DFT results

- Gd2O4Sr (Pnma, no. 62): DFT-HSE06 computed minimum direct band gap 5.04 eV
- O10Sn2Ti3 (Cmm2, no. 35): DFT-r2SCAN computed minimum direct band gap 2.20 eV, computed band gap with SOC 2.20 eV
- C2H3N5O2 (P2_12_12_1, no. 19): DFT-HSE06 computed minimum direct band gap 5.11 eV, computed band gap with SOC 5.00 eV
- CsNiO2 (C2/m, no. 12): DFT-HSE06 computed minimum direct band gap 3.00 eV